{"formula": "ZrTiSi", "sg": "P4/nmm", "case": "1 + 1 superlattice", "xc": "DFT-HSE06", "heat of formation [eV/atom]": -0.46}
{"formula": "YAsO3", "sg": "P21/m", "xc": "r2SCAN+rVV10", "heat of formation [eV/atom]": -2.64}
{"formula": "o-Zr3N4", "xc": "DFT-r2SCAN", "heat of formation [eV/atom]": -1.81}
{"formula": "Ni2 Pt1", "sg": "I41/amd", "xc": "DFT-r2SCAN", "heat of formation [eV/atom]": -0.10}
{"formula": "F8 H2 Pd1 Rb1", "sg": "P-1", "xc": "DFT-r2SCAN", "heat of formation [eV/atom]": -1.71}
{"formula": "Mn3Co4Al", "sg": "I4/mmm", "xc": "DFT-r2SCAN", "heat of formation [eV/atom]": -0.23}
{"formula": "S2 Sn1", "sg": "Fd-3m", "xc": "DFT-r2SCAN", "heat of formation [eV/atom]": -0.49, "measured": "S2 Sn1 (P-3m1): formation enthalpy = -167 kJ/mol (298 K)"}
{"formula": "N1 Ti1", "sg": "P-62m", "xc": "DFT (LDA)", "heat of formation [eV/atom]": -1.74, "measured": "N1 Ti1 (rock-salt, Fm-3m): formation enthalpy = -332.2 kJ/mol (298 K)"}
{"formula": "Ni7Pt5", "sg": "P2", "xc": "DFT-r2SCAN", "heat of formation [eV/atom]": -0.10}
{"formula": "Ba4 Cd3 S10 Tb2", "sg": "Cmc21", "xc": "r2SCAN+rVV10", "heat of formation [eV/atom]": -1.96}
{"formula": "Cu8 Ir1 Pd4 Pt19", "sg": "Cmmm", "xc": "DFT-r2SCAN", "heat of formation [eV/atom]": -0.12}
{"formula": "As2 Pb2 Ra1", "sg": "R-3m", "xc": "r2SCAN+rVV10", "heat of formation [eV/atom]": -0.63}
{"formula": "As6 Co1 O24 Zr4", "sg": "R-3", "xc": "r2SCAN+U", "heat of formation [eV/atom]": -2.25}
{"formula": "Dy1 O8 Rb1 W2", "sg": "P-3m1", "xc": "DFT-r2SCAN", "heat of formation [eV/atom]": -2.73}
{"formula": "O13 P3 V3 Zn1", "sg": "P21", "xc": "r2SCAN+U", "heat of formation [eV/atom]": -2.43}
{"formula": "H4 Pd1 Sr2", "sg": "Pnma", "xc": "DFT-r2SCAN", "heat of formation [eV/atom]": -0.64}
{"formula": "Ga1 H2 Pu1 Ru1", "sg": "Cmcm", "xc": "DFT-r2SCAN", "heat of formation [eV/atom]": -0.52}
{"formula": "Li2 Ni1 Sn2", "sg": "I41/amd", "xc": "DFT-r2SCAN", "heat of formation [eV/atom]": -0.34}
{"formula": "Bi2 In1 O12 Sc1 Sr4", "sg": "P-1", "xc": "r2SCAN+rVV10", "heat of formation [eV/atom]": -2.49}
{"formula": "Ga2 Se6 Zn3", "sg": "C2", "xc": "DFT-HSE06", "heat of formation [eV/atom]": -0.80}
{"formula": "Ca1 Cl18 Cs2 Nb6", "sg": "R-3", "xc": "r2SCAN+rVV10", "heat of formation [eV/atom]": -1.90}
{"formula": "Ag6 Ba1 V1", "sg": "P21/m", "xc": "DFT-r2SCAN", "heat of formation [eV/atom]": -0.06}
{"formula": "Ga2 In1 Pd8", "sg": "Immm", "xc": "r2SCAN+SOC", "remark": "doubtful: it includes the strain energy of another functional's geometry", "heat of formation [eV/atom]": -0.51}
{"formula": "Ag1 S2 Se1 Sr1 Y1", "sg": "Cmcm", "xc": "DFT-PBEsol", "heat of formation [eV/atom]": -1.61}